Computed values

## intermetallic MnVCo6In4 (space group C2/m, No. 12)
PBEsol results
volumetric mass density: 9.406 g/cc
mean NN distance: 2.488 Å
unit-cell parameter a: 8.480 Å
b: 6.033 Å
lattice constant c: 6.691 Å
∠(a, c) of the conventional cell: 108.6 °

## PtS2 (space group Pbca)
r2SCAN+rVV10 results
volumetric mass density: 7.19 g/cc
experimental value: PtS2 (hexagonal, P-3m1): density = 7.85 g/cm³ (298 K)

## SnTe (space group R3m)
r2SCAN+rVV10 results
volumetric mass density: 6.40 g/cc
E_compound − E_competing phases: -40 meV atom⁻¹
E_coh per atom: 3.27 eV atom⁻¹
experimental value: SnTe (Fm-3m): density = 6.45 g/cm³ (298 K), cohesive energy = 568 kJ/mol, or 2.94 eV per atom (heats of formation)

## GaAl3N2As2 (space group P3m1, No. 156)
r²SCAN results
volumetric mass density: 4.186 g/cc
mean NN distance: 2.092 Å
unit-cell parameter a: 3.576 Å
lattice constant c: 11.77 Å
average distance from the As site to its 4 nearest neighbors: 2.357 Å

## Na7GdBe8AlO4(AsO4)7 (space group C2, No. 5)
r²SCAN results
volumetric mass density: 3.55 g/cc
E_compound − E_competing phases: 44 meV atom⁻¹
E_coh per atom: 5.01 eV atom⁻¹

## intermetallic Ta3Nb4Co6 (space group R-3m, No. 166)
r²SCAN results
volumetric mass density: 11.3 g/cc

## PbZrO4 (space group I41/a)
r2SCAN+rVV10 results
volumetric mass density: 8.32 g/cc
E_compound − E_competing phases: 38 meV atom⁻¹
E_coh per atom: 5.79 eV atom⁻¹

## amorphous Si36W64 alloy
r²SCAN results
remark: a learned potential made the glass
gravimetric density: 14.131 g/cc
mean coordination: 12.24
mean bond distance: 2.786 Å
formation energy: 0.130 eV atom⁻¹

## intermetallic PtZn3 (space group I4/mmm, No. 139)
r2SCAN+rVV10 results
volumetric mass density: 11.81 g/cc
E_compound − E_competing phases: -15 meV atom⁻¹
E_coh per atom: 3.23 eV atom⁻¹
Fermi-level density of states: 0.21 per eV per atom

## Sc2SiS (space group I4_1/amd, No. 141)
HSE06 results
volumetric mass density: 3.27 g/cc
E_compound − E_competing phases: 55 meV atom⁻¹

## scandium hafnium selenide Sc2HfSe4 (space group Cmmm, No. 65)
r2SCAN+rVV10 results
volumetric mass density: 6.26 g/cc
E_compound − E_competing phases: 21 meV atom⁻¹
E_coh per atom: 5.49 eV atom⁻¹
Fermi-level density of states: 0.45 per eV per atom

## BiAsS3 (space group Pmc2_1, No. 26)
r2SCAN+rVV10 results
volumetric mass density: 5.32 g/cc
E_coh per atom: 3.22 eV atom⁻¹

## a-S0.75As0.25
r2SCAN+rVV10 results
remark: a learned potential made the glass
specific mass: 2.62 g/cc

## La3Mn4Sn4 (space group Immm)
r²SCAN results
volumetric mass density: 6.76 g/cc
E_compound − E_competing phases: -12 meV atom⁻¹
E_coh per atom: 3.99 eV atom⁻¹
Fermi-level density of states: 0.49 per eV per atom

## thorium tungsten sulfide ThW6S8 (space group R-3, No. 148)
r²SCAN results
volumetric mass density: 9.58 g/cc
E_compound − E_competing phases: 147 meV atom⁻¹
E_coh per atom: 6.02 eV atom⁻¹

## lithium gallium sulfide (LiGaS2) (space group I-42d, No. 122)
r2SCAN+rVV10 results
volumetric mass density: 2.97 g/cc
E_compound − E_competing phases: -97 meV atom⁻¹
E_coh per atom: 3.89 eV atom⁻¹
experimental value: LiGaS2 (Pna21): density = 2.94 g/cm³ (calculated X-ray density)

## CuMnInO4 (space group P2/m)
r2SCAN+U results
volumetric mass density: 6.06 g/cc
E_compound − E_competing phases: 31 meV atom⁻¹

## ZnWO3 (space group Fddd)
r2SCAN+U results
volumetric mass density: 8.44 g/cc
E_compound − E_competing phases: 126 meV atom⁻¹

## Mg3Al2Se6 (space group R3)
r2SCAN+rVV10 results
volumetric mass density: 3.48 g/cc
E_compound − E_competing phases: 49 meV atom⁻¹
E_coh per atom: 3.87 eV atom⁻¹

## amorphous Co80Zr20
r²SCAN results
remark: a learned potential made the glass
gravimetric density: 8.307 g/cc
formation energy: -0.030 eV atom⁻¹

## a-Ge0.52Si0.25La0.23O1.885
r2SCAN+rVV10 results
remark: a learned potential made the glass
gravimetric density: 4.190 g/cc
modulus of elasticity in tension: 64.472 GPa
average number of nearest neighbors per cation: 4.812
mean bond distance: 1.991 Å
formation energy: -2.498 eV atom⁻¹

## NaMg4P3 (space group R-3m)
r2SCAN+rVV10 results
volumetric mass density: 2.09 g/cc
E_compound − E_competing phases: 33 meV atom⁻¹
E_coh per atom: 3.14 eV atom⁻¹

## amorphous La73Y18Al9 oxide
r2SCAN+rVV10 results
remark: a learned potential made the glass
gravimetric density: 5.876 g/cc
modulus of elasticity in tension: 82.1 GPa
average number of nearest neighbors per cation: 6.18
mean bond distance: 2.390 Å
formation energy: -3.64 eV atom⁻¹

## titanium niobium carbide TiNb2C2 (space group C2/c, No. 15)
r²SCAN results
volumetric mass density: 6.64 g/cc
E_compound − E_competing phases: 53 meV atom⁻¹
E_coh per atom: 7.26 eV atom⁻¹
Fermi-level density of states: 0.66 per eV per atom